With optB88-vdW, we obtain for Ni3Pt (No. 12) a magnetic moment per formula unit of 2.30 μB.